Computed values

formula, space group, functional, Pd 4d PDOS per atom integrated over occupied states, centroid of the occupied Pd 4d PDOS (E_F = 0) [eV], Ag 4d PDOS per atom integrated over occupied states, centroid of the occupied Ag 4d PDOS (E_F = 0) [eV], As 4s PDOS per atom integrated over occupied states, centroid of the occupied As 4s PDOS (E_F = 0) [eV]
Sr2Pd3AgAs4, "P-4m2, tetragonal", r2SCAN meta-GGA, 9.3, -3.34, 9.8, -4.99, 1.7, -11.11